Within SevenNet-0 (machine-learned potential), ordered SnSe₀.₂₅S₀.₇₅ in Pm3̄m is found to have a unit cell volume of 205.9 Å³ and a number of atoms in the cell of 8.

Within r²SCAN+rVV10, La₄SiBr₆ in Pbam is found to have a unit cell volume of 858.2 Å³ and a number of atoms in the cell of 22.

MgTeO4 in Cmcm was studied in MACE-MPA-0 (machine-learned potential), where its unit cell volume (Z = 4) equals 330.2 Å³.

Within PET-OMat-S (machine-learned potential), PdIn in Pnma is found to have a unit cell volume of 150.2 Å³ and a number of formula units Z of 4.

Within PBEsol, ScAlTa₂O₈ in Cmmm is found to have a unit cell volume (Z = 2) of 264.8 Å³.

ruthenium diboride (RuB₂) in Fddd was studied in PET-OMAD-S (machine-learned potential), where its unit cell volume (24 atoms) equals 210.1 Å³.

Sc4TiN5 in C2/m was studied in r2SCAN, where its unit cell volume equals 218.0 Å³, its number of atoms in the cell equals 20 and its volume per atom equals 10.90 Å³.

La3Au3Sb2AsH3 in R3 was studied in PBEsol, where its unit cell volume (hexagonal axes) equals 699.3 Å³ and its number of formula units Z equals 3.

C24H14N2O2Te2 in P21/c was studied in LDA, where its unit cell volume (88 atoms) equals 886.3 Å³.

Mg2P2Se6 in R-3 was studied in r2SCAN, where its unit cell volume (hexagonal axes) equals 754.2 Å³, its number of formula units Z equals 3 and its volume per atom equals 25.14 Å³.

AuBeSb in P6₃mc was studied in PBEsol+D3(BJ), where its unit cell volume equals 111.9 Å³, its number of atoms in the cell equals 6 and its volume per atom equals 18.65 Å³.

CaFe₂Si₂ in I4/mmm was studied in PET-OMat-S (machine-learned potential), where its unit cell volume (10 atoms) equals 153.9 Å³.

Ir₃Cd₇ in Im3̄m was studied in r2SCAN, where its unit cell volume (40 atoms) equals 841.6 Å³.

Within rev-vdW-DF2, SbAs₃P₁₂ in R3m is found to have a unit cell volume (hexagonal axes, 48 atoms) of 981.8 Å³ and a volume per atom of 20.45 Å³.

zinc-blende SiGe in F4̄3m was studied in MACE-MPA-0 (machine-learned potential), where its unit cell volume equals 173.6 Å³ and its number of formula units Z equals 4.

SrSn₂Se₄ in Fdd2 was studied in r2SCAN (remark: it relaxed far from the starting structure), where its unit cell volume (224 atoms) equals 6989 Å³.

Within LDA, Zr2NiAl8 in P4/mmm is found to have a unit cell volume of 174.8 Å³ and a number of formula units Z of 1.

Y₂CoSi₂ in C2/m was studied in PBEsol, where its unit cell volume equals 364.7 Å³ and its number of atoms in the cell equals 20.

Within MACE-MPA-0+D3(BJ) (machine-learned potential), LiAlSi₂O₆ in C222 is found to have a unit cell volume of 263.9 Å³ and a number of formula units Z of 2.

Within r²SCAN+D3(BJ), TiV₅ in Cmmm is found to have a unit cell volume (12 atoms) of 163.0 Å³.

Within r2SCAN, Ce₃NiSb₆ in C2/m is found to have a unit cell volume of 1096 Å³ and a number of atoms in the cell of 40.

V₂MoO₇ in P2₁/c was studied in r²SCAN+U+rVV10, where its unit cell volume equals 429.2 Å³ and its number of formula units Z equals 4.

ZnGeTe₂ in P3m1 was studied in r²SCAN+rVV10, where its unit cell volume equals 112.4 Å³, its number of atoms in the cell equals 4 and its volume per atom equals 28.11 Å³.

rock-salt SnSe in Fm-3m was studied in optPBE-vdW, where its unit cell volume (8 atoms) equals 226.9 Å³ and its volume per atom equals 28.36 Å³.